Simulation summary

Calculations on In2CuPSe2 (I-4m2) with r2SCAN+rVV10 yield a vibrational free energy at 50 K of 29 meV/atom, a vibrational free energy at 100 K of 23 meV/atom, a vibrational free energy at 298 K of -34 meV/atom, a vibrational free energy at 600 K of -180 meV/atom and a vibrational free energy at 1000 K of -433 meV/atom.
With r2SCAN meta-GGA, we obtain for CaAg2F8 (I422) a vibrational free energy at 50 K of 50 meV/atom, a vibrational free energy at 100 K of 47 meV/atom, a vibrational free energy at 200 K of 32 meV/atom, a vibrational free energy at 298 K of 9 meV/atom, a vibrational free energy at 600 K of -101 meV/atom and a vibrational free energy at 1000 K of -304 meV/atom.
With r2SCAN meta-GGA, we obtain for bismuth niobate (P-1) a vibrational free energy at 50 K of 60 meV/atom, a vibrational free energy at 100 K of 58 meV/atom, a vibrational free energy at 200 K of 46 meV/atom, a vibrational free energy at 298 K of 26 meV/atom, a vibrational free energy at 600 K of -72 meV/atom and a vibrational free energy at 1000 K of -258 meV/atom.
With r2SCAN meta-GGA, we obtain for chalcopyrite-type ZGP a vibrational free energy at 50 K of 45 meV/atom, a vibrational free energy at 100 K of 43 meV/atom, a vibrational free energy at 200 K of 30 meV/atom, a vibrational free energy at 298 K of 7 meV/atom, a vibrational free energy at 600 K of -103 meV/atom and a vibrational free energy at 1000 K of -306 meV/atom.
With r2SCAN meta-GGA, we obtain for Cr5Ge3 (I4/mcm) a vibrational free energy at 50 K of 30 meV/atom, a vibrational free energy at 100 K of 27 meV/atom, a vibrational free energy at 200 K of 9 meV/atom, a vibrational free energy at 298 K of -21 meV/atom, a vibrational free energy at 600 K of -154 meV/atom and a vibrational free energy at 1000 K of -390 meV/atom.
With r2SCAN meta-GGA, we obtain for GaLaOSe2 (Pca21) a vibrational free energy at 50 K of 34 meV/atom, a vibrational free energy at 100 K of 30 meV/atom, a vibrational free energy at 200 K of 11 meV/atom, a vibrational free energy at 298 K of -18 meV/atom, a vibrational free energy at 600 K of -150 meV/atom and a vibrational free energy at 1000 K of -384 meV/atom.
With r2SCAN+rVV10, we obtain for VAgRb2S4 (Fddd) a vibrational free energy at 50 K of 32 meV/atom, a vibrational free energy at 100 K of 26 meV/atom, a vibrational free energy at 200 K of 3 meV/atom, a vibrational free energy at 298 K of -31 meV/atom, a vibrational free energy at 600 K of -177 meV/atom and a vibrational free energy at 1000 K of -429 meV/atom.
With r2SCAN meta-GGA, we obtain for SrCuTe2O6 (C2/c) a vibrational free energy at 50 K of 58 meV/atom, a vibrational free energy at 100 K of 55 meV/atom, a vibrational free energy at 200 K of 41 meV/atom, a vibrational free energy at 298 K of 19 meV/atom, a vibrational free energy at 600 K of -87 meV/atom and a vibrational free energy at 1000 K of -283 meV/atom.
Calculations on sodium tetrafluoroaurate (I4/mcm) with r2SCAN meta-GGA yield a vibrational free energy at 50 K of 47 meV/atom, a vibrational free energy at 100 K of 44 meV/atom, a vibrational free energy at 200 K of 29 meV/atom, a vibrational free energy at 298 K of 4 meV/atom, a vibrational free energy at 600 K of -110 meV/atom and a vibrational free energy at 1000 K of -320 meV/atom.
Calculations on LiNbO3-type ULiO3 with r2SCAN+U yield a vibrational free energy at 50 K of 58 meV/atom, a vibrational free energy at 100 K of 56 meV/atom, a vibrational free energy at 200 K of 45 meV/atom, a vibrational free energy at 298 K of 26 meV/atom, a vibrational free energy at 600 K of -70 meV/atom and a vibrational free energy at 1000 K of -254 meV/atom.
With r2SCAN+rVV10, we obtain for anti-Ruddlesden-Popper Ca4Sb2O (I4/mmm) a vibrational free energy at 50 K of 32 meV/atom, a vibrational free energy at 100 K of 28 meV/atom, a vibrational free energy at 200 K of 9 meV/atom, a vibrational free energy at 298 K of -21 meV/atom, a vibrational free energy at 600 K of -155 meV/atom and a vibrational free energy at 1000 K of -392 meV/atom.
With r2SCAN+rVV10, we obtain for HgP2 (P63/mmc) a vibrational free energy at 50 K of 35 meV/atom, a vibrational free energy at 100 K of 27 meV/atom, a vibrational free energy at 200 K of 0.0 meV/atom, a vibrational free energy at 298 K of -37 meV/atom, a vibrational free energy at 600 K of -191 meV/atom and a vibrational free energy at 1000 K of -454 meV/atom.
With r2SCAN+U, we obtain for CeMnAs2O8 (I-4m2) a vibrational free energy at 50 K of 68 meV/atom, a vibrational free energy at 100 K of 66 meV/atom, a vibrational free energy at 200 K of 55 meV/atom, a vibrational free energy at 298 K of 37 meV/atom, a vibrational free energy at 600 K of -55 meV/atom and a vibrational free energy at 1000 K of -231 meV/atom.
With r2SCAN meta-GGA, we obtain for D019 Ni3Zr a vibrational free energy at 50 K of 35 meV/atom, a vibrational free energy at 100 K of 33 meV/atom, a vibrational free energy at 200 K of 18 meV/atom, a vibrational free energy at 298 K of -7 meV/atom, a vibrational free energy at 600 K of -127 meV/atom and a vibrational free energy at 1000 K of -345 meV/atom.
With r2SCAN meta-GGA, we obtain for Cs2B6H6 (Fm-3m) a vibrational free energy at 50 K of 157 meV/atom, a vibrational free energy at 100 K of 154 meV/atom, a vibrational free energy at 200 K of 144 meV/atom, a vibrational free energy at 298 K of 130 meV/atom, a vibrational free energy at 600 K of 62 meV/atom and a vibrational free energy at 1000 K of -70 meV/atom.
Calculations on ordered Ga0.75Al0.25N (Pm) with r2SCAN meta-GGA yield a vibrational free energy at 50 K of 83 meV/atom, a vibrational free energy at 100 K of 83 meV/atom, a vibrational free energy at 200 K of 77 meV/atom, a vibrational free energy at 298 K of 65 meV/atom, a vibrational free energy at 600 K of -4 meV/atom and a vibrational free energy at 1000 K of -148 meV/atom.
Calculations on Ba3Sb2O6 (P-1) with r2SCAN meta-GGA yield a vibrational free energy at 50 K of 45 meV/atom, a vibrational free energy at 100 K of 40 meV/atom, a vibrational free energy at 200 K of 21 meV/atom, a vibrational free energy at 298 K of -7 meV/atom, a vibrational free energy at 600 K of -134 meV/atom and a vibrational free energy at 1000 K of -359 meV/atom.
Calculations on lithium scandium pyrophosphate (P21) with r2SCAN meta-GGA yield a vibrational free energy at 50 K of 94 meV/atom, a vibrational free energy at 100 K of 93 meV/atom, a vibrational free energy at 200 K of 87 meV/atom, a vibrational free energy at 298 K of 74 meV/atom, a vibrational free energy at 600 K of 5 meV/atom and a vibrational free energy at 1000 K of -138 meV/atom.
Calculations on B19 IrW with r2SCAN meta-GGA yield a vibrational free energy at 50 K of 27 meV/atom, a vibrational free energy at 100 K of 24 meV/atom, a vibrational free energy at 200 K of 4 meV/atom, a vibrational free energy at 298 K of -26 meV/atom, a vibrational free energy at 600 K of -164 meV/atom and a vibrational free energy at 1000 K of -406 meV/atom.
With r2SCAN meta-GGA, we obtain for Ca4YO(BO3)3 (Cm) a vibrational free energy at 50 K of 87 meV/atom, a vibrational free energy at 100 K of 85 meV/atom, a vibrational free energy at 200 K of 77 meV/atom, a vibrational free energy at 298 K of 62 meV/atom, a vibrational free energy at 600 K of -16 meV/atom and a vibrational free energy at 1000 K of -171 meV/atom.
Calculations on gadolinium oxyorthosilicate (C2/c) with r2SCAN meta-GGA yield a vibrational free energy at 50 K of 72 meV/atom, a vibrational free energy at 100 K of 70 meV/atom, a vibrational free energy at 200 K of 60 meV/atom, a vibrational free energy at 298 K of 43 meV/atom, a vibrational free energy at 600 K of -45 meV/atom and a vibrational free energy at 1000 K of -216 meV/atom.
Calculations on NbNaO2F2 (P21/c) with r2SCAN meta-GGA yield a vibrational free energy at 50 K of 58 meV/atom, a vibrational free energy at 100 K of 56 meV/atom, a vibrational free energy at 200 K of 45 meV/atom, a vibrational free energy at 298 K of 25 meV/atom, a vibrational free energy at 600 K of -73 meV/atom and a vibrational free energy at 1000 K of -259 meV/atom.
With r2SCAN meta-GGA, we obtain for Ge2ON2 (Cmc21) a vibrational free energy at 50 K of 86 meV/atom, a vibrational free energy at 100 K of 85 meV/atom, a vibrational free energy at 200 K of 78 meV/atom, a vibrational free energy at 298 K of 64 meV/atom, a vibrational free energy at 600 K of -9 meV/atom and a vibrational free energy at 1000 K of -158 meV/atom.
Calculations on AlSiTe3 (P-31m) with r2SCAN+rVV10 yield a vibrational free energy at 50 K of 31 meV/atom, a vibrational free energy at 100 K of 26 meV/atom, a vibrational free energy at 200 K of 4 meV/atom, a vibrational free energy at 298 K of -29 meV/atom, a vibrational free energy at 600 K of -171 meV/atom and a vibrational free energy at 1000 K of -419 meV/atom.
With r2SCAN+U, we obtain for strontium iron niobate (P21/c) a vibrational free energy at 50 K of 58 meV/atom, a vibrational free energy at 100 K of 56 meV/atom, a vibrational free energy at 200 K of 45 meV/atom, a vibrational free energy at 298 K of 26 meV/atom, a vibrational free energy at 600 K of -71 meV/atom and a vibrational free energy at 1000 K of -255 meV/atom.
Calculations on In2ZnTeS3 (P2/m) with r2SCAN+rVV10 yield a vibrational free energy at 50 K of 31 meV/atom, a vibrational free energy at 100 K of 26 meV/atom, a vibrational free energy at 200 K of 5 meV/atom, a vibrational free energy at 298 K of -26 meV/atom, a vibrational free energy at 600 K of -165 meV/atom and a vibrational free energy at 1000 K of -409 meV/atom.
Calculations on monosodium phosphoramidate (P63) with r2SCAN meta-GGA yield a vibrational free energy at 50 K of 169 meV/atom, a vibrational free energy at 100 K of 168 meV/atom, a vibrational free energy at 200 K of 162 meV/atom, a vibrational free energy at 298 K of 152 meV/atom, a vibrational free energy at 600 K of 94 meV/atom and a vibrational free energy at 1000 K of -24 meV/atom.
Calculations on ZrHfMg2N4 (P2/m) with r2SCAN meta-GGA yield a vibrational free energy at 50 K of 68 meV/atom, a vibrational free energy at 100 K of 67 meV/atom, a vibrational free energy at 200 K of 60 meV/atom, a vibrational free energy at 298 K of 45 meV/atom, a vibrational free energy at 600 K of -35 meV/atom and a vibrational free energy at 1000 K of -197 meV/atom.
Calculations on C5H3N3 (P212121) with r2SCAN+rVV10 yield a vibrational free energy at 50 K of 188 meV/atom, a vibrational free energy at 100 K of 186 meV/atom, a vibrational free energy at 200 K of 179 meV/atom, a vibrational free energy at 298 K of 169 meV/atom, a vibrational free energy at 600 K of 115 meV/atom and a vibrational free energy at 1000 K of 5 meV/atom.
Calculations on Zr9S2 (I41/amd) with r2SCAN meta-GGA yield a vibrational free energy at 50 K of 31 meV/atom, a vibrational free energy at 100 K of 28 meV/atom, a vibrational free energy at 200 K of 10 meV/atom, a vibrational free energy at 298 K of -20 meV/atom, a vibrational free energy at 600 K of -152 meV/atom and a vibrational free energy at 1000 K of -386 meV/atom.
Calculations on C4H13NO6P2Zn (P-1) with r2SCAN+rVV10 yield a vibrational free energy at 50 K of 207 meV/atom, a vibrational free energy at 100 K of 206 meV/atom, a vibrational free energy at 200 K of 200 meV/atom, a vibrational free energy at 298 K of 191 meV/atom, a vibrational free energy at 600 K of 141 meV/atom and a vibrational free energy at 1000 K of 38 meV/atom.
With r2SCAN meta-GGA, we obtain for GaKP4O12 (C2/m) a vibrational free energy at 50 K of 97 meV/atom, a vibrational free energy at 100 K of 95 meV/atom, a vibrational free energy at 200 K of 87 meV/atom, a vibrational free energy at 298 K of 73 meV/atom, a vibrational free energy at 600 K of -1 meV/atom and a vibrational free energy at 1000 K of -150 meV/atom.